[HSE06 hybrid DFT] BaAuIn3 (I4mm): conventional cell volume (Z = 2) = 279.8 Å³